## Cu5Zn8 (I-43m)
r2SCAN meta-GGA results
electron–phonon coupling constant λ: 0.20
share of the total EPC constant due to the three lowest-frequency phonon branches: 15 %
superconducting transition temperature: 0.00 K
T_c (anisotropic): 0.00 K
electronic heat capacity coefficient renormalised by electron-phonon coupling: 5.1 mJ/(K² mol of formula units)
Fermi-level density of states g(E_F) summed over spin: 0.14 per eV per atom

## L12 VIr3
PBEsol+SOC results
electron–phonon coupling constant λ: 0.28
share of the total EPC constant due to the three lowest-frequency phonon branches: 21 %
superconducting transition temperature: 0.00 K
T_c (anisotropic): 0.00 K
electronic heat capacity coefficient renormalised by electron-phonon coupling: 6.1 mJ/(K² mol of formula units)
Fermi-level density of states g(E_F) summed over spin: 0.50 per eV per atom

## Ni6 P4 Sc1 (P-6m2)
r2SCAN meta-GGA results
electron–phonon coupling constant λ: 0.32
share of the total EPC constant due to the three lowest-frequency phonon branches: 24 %
superconducting transition temperature: 0.00 K
T_c (anisotropic): 0.00 K
electronic heat capacity coefficient renormalised by electron-phonon coupling: 12 mJ/(K² mol of formula units)
Fermi-level density of states g(E_F) summed over spin: 0.36 per eV per atom

## TmPd2In (Fm-3m)
r2SCAN meta-GGA results
electron–phonon coupling constant λ: 0.51
share of the total EPC constant due to the three lowest-frequency phonon branches: 57 %
superconducting transition temperature neglecting 4f magnetic moments: 0.66 K
anisotropic-gap critical temperature with the 4f electrons treated as non-magnetic: 0.73 K
critical temperature T_c from McMillan's formula with 4f magnetism ignored: 0.76 K
Allen–Dynes T_c neglecting 4f magnetic moments: 0.78 K

## B2 Rh6 Sn5 (P-62m)
PBEsol+SOC results
electron–phonon coupling constant λ: 0.18
share of the total EPC constant due to the three lowest-frequency phonon branches: 14 %
superconducting transition temperature: 0.00 K
T_c (anisotropic): 0.00 K
electronic heat capacity coefficient renormalised by electron-phonon coupling: 9.5 mJ/(K² mol of formula units)
Fermi-level density of states g(E_F) summed over spin: 0.26 per eV per atom

## Ta1 W3 (P2/m)
r2SCAN meta-GGA results
electron–phonon coupling constant λ: 0.17
share of the total EPC constant due to the three lowest-frequency phonon branches: 31 %
superconducting transition temperature: 0.00 K
T_c (anisotropic): 0.00 K
electronic heat capacity coefficient renormalised by electron-phonon coupling: 3.6 mJ/(K² mol of formula units)
Fermi-level density of states g(E_F) summed over spin: 0.33 per eV per atom

## Ca1 Zn1 (Cmcm)
r2SCAN meta-GGA results
electron–phonon coupling constant λ: 0.41
share of the total EPC constant due to the three lowest-frequency phonon branches: 44 %
superconducting transition temperature: 0.23 K
T_c (anisotropic): 0.25 K
McMillan T_c: 0.27 K
Tc (Allen-Dynes): 0.28 K

## Y3Ag2Al7 (R-3m)
r2SCAN meta-GGA results
electron–phonon coupling constant λ: 0.24
share of the total EPC constant due to the three lowest-frequency phonon branches: 13 %
superconducting transition temperature: 0.00 K
T_c (anisotropic): 0.00 K
electronic heat capacity coefficient renormalised by electron-phonon coupling: 12 mJ/(K² mol of formula units)
Fermi-level density of states g(E_F) summed over spin: 0.35 per eV per atom

## Ga3 Ti2 Zn1 (Cmmm)
r2SCAN meta-GGA results
electron–phonon coupling constant λ: 0.25
share of the total EPC constant due to the three lowest-frequency phonon branches: 16 %
superconducting transition temperature: 0.00 K
T_c (anisotropic): 0.00 K
electronic heat capacity coefficient renormalised by electron-phonon coupling: 7.5 mJ/(K² mol of formula units)
Fermi-level density of states g(E_F) summed over spin: 0.42 per eV per atom

## Si1 Ta2 V3 (P63/mmc)
PBEsol+SOC results
electron–phonon coupling constant λ: 0.77
share of the total EPC constant due to the three lowest-frequency phonon branches: 16 %
superconducting transition temperature: 7.5 K
T_c (anisotropic): 7.6 K
McMillan T_c: 8.0 K
Tc (Allen-Dynes): 8.4 K

## ScRe2 (P63/mmc)
r2SCAN meta-GGA results
electron–phonon coupling constant λ: 0.62
share of the total EPC constant due to the three lowest-frequency phonon branches: 10 %
superconducting transition temperature: 3.2 K
T_c (anisotropic): 3.7 K
McMillan T_c: 3.4 K
Tc (Allen-Dynes): 3.5 K
experiment: superconducting temperature = 4.2 K (MgZn2 type)

## Ir1 Rh1 Ta6 (Pm-3)
PBEsol+SOC results
electron–phonon coupling constant λ: 0.28
share of the total EPC constant due to the three lowest-frequency phonon branches: 11 %
superconducting transition temperature: 0.00 K
T_c (anisotropic): 0.00 K
electronic heat capacity coefficient renormalised by electron-phonon coupling: 9.8 mJ/(K² mol of formula units)
Fermi-level density of states g(E_F) summed over spin: 0.41 per eV per atom

## In2 Ni3 Sn1 (P6/mmm)
PBEsol+SOC results
electron–phonon coupling constant λ: 0.20
share of the total EPC constant due to the three lowest-frequency phonon branches: 25 %
superconducting transition temperature: 0.00 K
T_c (anisotropic): 0.00 K
electronic heat capacity coefficient renormalised by electron-phonon coupling: 12 mJ/(K² mol of formula units)
Fermi-level density of states g(E_F) summed over spin: 0.68 per eV per atom

## orthorhombic MnCoSi (Pnma)
DFT (PBEsol) results
electron-phonon coupling strength in the minority spin channel: 0.88
electron–phonon transport coupling constant λ_tr for minority-spin carriers: 0.94

## La3 Mg1 O1 (Pm-3m)
r2SCAN meta-GGA results
electron–phonon coupling constant λ: 0.44
share of the total EPC constant due to the three lowest-frequency phonon branches: 27 %
superconducting transition temperature: 0.43 K
T_c (anisotropic): 0.48 K
McMillan T_c: 0.49 K
Tc (Allen-Dynes): 0.50 K

## Ca1 In1 (I4/mmm)
r2SCAN meta-GGA results
electron–phonon coupling constant λ: 0.33
share of the total EPC constant due to the three lowest-frequency phonon branches: 24 %
superconducting transition temperature: 0.00 K
T_c (anisotropic): 0.00 K
electronic heat capacity coefficient renormalised by electron-phonon coupling: 2.5 mJ/(K² mol of formula units)
Fermi-level density of states g(E_F) summed over spin: 0.40 per eV per atom